Compound & Space group & System & observed & Theory & Remark & Result \\
\hline
NaCl-type BaO & - & - & density = 6.09 g/cm³ (halite, calculated from molar volume), cohesive energy = 984 kJ/mol (heats of formation) & r²SCAN & - & crystallographic density D$_{x}$ 5.98 g cm⁻³; cohesive energy E$_{c}$ 5.20 eV per atom \\
FeSiO3 & C2/c & - & FeSiO3 (ferrosilite, orthorhombic, Pbca): density = 3.96 g/cm³ & r2SCAN+U & - & crystallographic density D$_{x}$ 3.93 g cm⁻³; energy above the lowest-energy combination of other phases 3 meV atom⁻¹ \\
tetragonal MnAl$_{4}$ & I4/m & - & MnAl4 (phase not stated): density = 3.624 g/cm³ (X-ray) & r²SCAN & - & crystallographic density D$_{x}$ 3.65 g cm⁻³; energy above the lowest-energy combination of other phases 36 meV atom⁻¹; cohesive energy E$_{c}$ 3.67 eV per atom; density of states at the Fermi energy 0.44 per eV per atom \\
rhombohedral PtZr$_{2}$S$_{3}$Se$_{3}$ & R3 & - & - & r2SCAN+D3(BJ) & - & crystallographic density D$_{x}$ 5.702 g cm⁻³; mean nearest-neighbor separation 2.500 Å; a 6.276 Å; c lattice constant 18.20 Å; Pt-site bond length averaged over the 6 nearest neighbours 2.495 Å \\
rhombohedral Al$_{31}$C$_{6}$ & R$\bar{3}$ & non-spin-polarized & - & r²SCAN & - & crystallographic density D$_{x}$ 2.84 g cm⁻³; cohesive energy E$_{c}$ 4.28 eV per atom; density of states at the Fermi energy 0.245 per eV per atom \\
hexagonal Li$_{2}$PtSi$_{3}$ & P6$_{3}$/mmc & - & - & r²SCAN & - & crystallographic density D$_{x}$ 5.65 g cm⁻³; energy above the lowest-energy combination of other phases -46 meV atom⁻¹; cohesive energy E$_{c}$ 4.33 eV per atom; density of states at the Fermi energy 0.03 per eV per atom \\
monoclinic BaTeF$_{6}$ & C2 & - & - & PBEsol & - & crystallographic density D$_{x}$ 4.688 g cm⁻³; a 7.090 Å; unit-cell parameter b 6.471 Å; c lattice constant 6.214 Å; angle β between the conventional lattice vectors a and c 109.7 degrees \\
orthorhombic PbMnSBr$_{2}$ & Cmcm & - & - & r2SCAN+U+rVV10 & - & crystallographic density D$_{x}$ 5.82 g cm⁻³; energy above the lowest-energy combination of other phases 13 meV atom⁻¹ \\
hexagonal LuCo$_{6}$Ge$_{6}$ & P6/mmm & - & - & r²SCAN & - & crystallographic density D$_{x}$ 9.39 g cm⁻³ \\
VZnC & C2/m & - & - & r²SCAN & - & crystallographic density D$_{x}$ 6.55 g cm⁻³; energy above the lowest-energy combination of other phases 81 meV atom⁻¹; cohesive energy E$_{c}$ 4.91 eV per atom; density of states at the Fermi energy 0.44 per eV per atom \\
cubic ordered AlSb$_{0.25}$As$_{0.75}$ & P$\bar{4}$3m & - & - & r2SCAN+rVV10 & - & crystallographic density D$_{x}$ 3.89 g cm⁻³; energy above the lowest-energy combination of other phases 30 meV atom⁻¹; cohesive energy E$_{c}$ 3.85 eV per atom \\
melt-quenched amorphous Ge$_{20}$Sb$_{49}$Te$_{31}$ & - & - & - & r2SCAN+rVV10 & a learned potential made the glass & dens. 5.908 g cm⁻³; modulus of elasticity in tension 30.126 GPa; average coordination number Z 3.007; mean bond length ⟨d⟩ 2.810 Å; formation energy per atom (E$_{form}$) 0.088 eV per atom \\
orthorhombic WPd$_{3}$Rh$_{5}$ & Imm2 & - & - & r²SCAN & - & crystallographic density D$_{x}$ 13.20 g cm⁻³; mean nearest-neighbor separation 2.668 Å; a 3.832 Å; unit-cell parameter b 8.188 Å; c lattice constant 8.161 Å; W-site bond length averaged over the 12 nearest neighbours 2.692 Å \\
monoclinic CeMoO$_{4}$Br & Pc & - & - & r2SCAN+U & - & crystallographic density D$_{x}$ 5.47 g cm⁻³ \\
Pd6Ag3Sb & P21/m & - & - & r²SCAN & - & crystallographic density D$_{x}$ 11.07 g cm⁻³; energy above the lowest-energy combination of other phases 18 meV atom⁻¹; cohesive energy E$_{c}$ 3.78 eV per atom; density of states at the Fermi energy 0.32 per eV per atom \\
a-Co$_{66}$Fe$_{7}$B$_{27}$ & - & - & - & r²SCAN & a learned potential made the glass & mass density ρ$_{m}$ 8.10 g cm⁻³ \\
cubic ordered Mg$_{2}$Sn$_{0.5}$Ge$_{0.5}$O$_{4}$ & F$\bar{4}$3m & - & - & r²SCAN & - & crystallographic density D$_{x}$ 4.640 g cm⁻³; mean nearest-neighbor separation 1.920 Å; a 8.417 Å; mean Ge–neighbor distance (4 nearest neighbors) 1.806 Å; mean Sn–neighbor distance (4 nearest neighbors) 1.950 Å \\
a-Ti$_{70}$Ca$_{24}$W$_{6}$ & - & - & - & r²SCAN & a learned potential made the glass; the alloy has partly unmixed & mass density ρ$_{m}$ 3.95 g cm⁻³ \\
rhombohedral InTaCl$_{3}$ & R3 & - & - & r²SCAN & - & crystallographic density D$_{x}$ 4.90 g cm⁻³; energy above the lowest-energy combination of other phases 79 meV atom⁻¹; cohesive energy E$_{c}$ 4.06 eV per atom; density of states at the Fermi energy 0.09 per eV per atom \\
Cs4Cu2Cd5S8 & C2 & - & - & r²SCAN & - & crystallographic density D$_{x}$ 4.53 g cm⁻³; energy above the lowest-energy combination of other phases 14 meV atom⁻¹; cohesive energy E$_{c}$ 3.04 eV per atom \\
tetragonal HfTeH$_{2}$ & I4mm & - & - & r²SCAN & - & crystallographic density D$_{x}$ 8.621 g cm⁻³; mean nearest-neighbor separation 2.180 Å; a 3.588 Å; c lattice constant 9.218 Å; Te-site bond length averaged over the 13 nearest neighbours 2.952 Å \\
monoclinic Bi$_{2}$Zr$_{4}$O$_{11}$ & C2/c & - & - & r²SCAN & - & crystallographic density D$_{x}$ 6.22 g cm⁻³; energy above the lowest-energy combination of other phases 66 meV atom⁻¹; cohesive energy E$_{c}$ 6.40 eV per atom \\
MnSiTe3 & P-31m & - & - & r²SCAN & - & crystallographic density D$_{x}$ 5.19 g cm⁻³; cohesive energy E$_{c}$ 3.24 eV per atom; density of states at the Fermi energy 0.447 per eV per atom \\
melt-quenched amorphous Ge$_{40}$Sb$_{23}$Te$_{37}$ & - & - & - & r2SCAN+rVV10 & a learned potential made the glass & mass density ρ$_{m}$ 5.68 g cm⁻³ \\